Calculated properties

Formula; Symmetry; System; observed; Method; Result
CaCo2Si2; I4/mmm; -1.2% biaxial strain in the (001) plane; -; PBEsol+DMFT; electronic specific heat coefficient Cel/T 5.140 mJ/(mol K²)
BaRh₂Zn₃; P6/mmm, No. 191; -; -; PBEsol+DMFT; electronic specific heat coefficient Cel/T 3.768 mJ/(mol K²)
tungsten (W); Pm-3n, No. 223; -; "superconducting temperature 3.1 K (β); W (Im-3m): electron–phonon coupling constant 0.28 (by McMillan's formula); W (bcc, Im-3m): Sommerfeld coefficient 0.9 mJ/(mol K²)"; Eliashberg theory (on r2SCAN's linear response, with PBEsol's spin-orbit correction); "Sommerfeld constant from r2SCAN with any spin-orbit coupling correction included 0.84 mJ/(mol K²); anisotropic Eliashberg Tc with the r2SCAN functional (incl. SOC correction, if any) 0.0 K; electron-phonon coupling strength 0.25; superconducting Tc within the isotropic approximation to Eliashberg theory 0.0 K; electron–phonon coupling constant times mean square phonon energy (r2SCAN, including any spin–orbit correction) 94 meV²; logarithmic average phonon frequency ω_log in r2SCAN, including any spin-orbit correction 18.0 meV"
LuTi₂Ga₄; I4/mmm, No. 139; -; -; PBEsol+DMFT; electronic specific heat coefficient Cel/T 16.450 mJ/(mol K²)
Sr2Ag3Zn2; C2/m; -; -; DFT (r2SCAN); "energy above hull (E_hull) 58 meV per atom; cohesive energy (E_coh) 2.38 eV per atom; electronic density of states at the Fermi level N(EF) 0.48 per eV per atom; unrenormalized Sommerfeld coefficient γ0 7.91 mJ/(mol K²); volumetric mass density 6.32 g cm⁻³"
Ba₂GeAsP; P2₁/m, No. 11; -; -; r2SCAN+rVV10; "energy above hull (E_hull) 95 meV per atom; cohesive energy (E_coh) 4.02 eV per atom; electronic density of states at the Fermi level N(EF) 0.31 per eV per atom; unrenormalized Sommerfeld coefficient γ0 3.60 mJ/(mol K²); volumetric mass density 4.92 g cm⁻³"
Sr₂TiRh₄As₃; P-4m2, No. 115; -; -; DFT (r2SCAN); "energy above hull (E_hull) 85 meV per atom; cohesive energy (E_coh) 4.74 eV per atom; electronic density of states at the Fermi level N(EF) 0.53 per eV per atom; unrenormalized Sommerfeld coefficient γ0 12.4 mJ/(mol K²); volumetric mass density 7.69 g cm⁻³"
CaSc₂Cu₄Si₄; Immm, No. 71; -; -; DFT (r2SCAN); "energy above hull (E_hull) 6 meV per atom; cohesive energy (E_coh) 4.61 eV per atom; electronic density of states at the Fermi level N(EF) 0.28 per eV per atom; unrenormalized Sommerfeld coefficient γ0 7.4 mJ/(mol K²); volumetric mass density 4.80 g cm⁻³"
Fe6SiGe; Pm-3; 1 + 1 superlattice; -; PBEsol+DMFT; electronic specific heat coefficient Cel/T 159.84 mJ/(mol K²)
Y6C2AsS3; C2/m; -; -; DFT (r2SCAN); "energy above hull (E_hull) 34 meV per atom; cohesive energy (E_coh) 6.01 eV per atom; electronic density of states at the Fermi level N(EF) 0.17 per eV per atom; unrenormalized Sommerfeld coefficient γ0 4.7 mJ/(mol K²); volumetric mass density 4.94 g cm⁻³"
Ni₅SiBi; P4/mmm, No. 123; -; -; DFT (r2SCAN); "energy above hull (E_hull) 178 meV per atom; cohesive energy (E_coh) 4.39 eV per atom; electronic density of states at the Fermi level N(EF) 0.49 per eV per atom; unrenormalized Sommerfeld coefficient γ0 8.12 mJ/(mol K²); volumetric mass density 9.74 g cm⁻³; E_form (SOC) -0.044 eV per atom"
ordered Sr₀.₅Ca₁.₅RuO₄; Iba2, No. 45; -; -; DFT (r2SCAN); "energy above hull (E_hull) 37 meV per atom; cohesive energy (E_coh) 5.46 eV per atom; electronic density of states at the Fermi level N(EF) 0.19 per eV per atom; unrenormalized Sommerfeld coefficient γ0 3.15 mJ/(mol K²); volumetric mass density 5.00 g cm⁻³"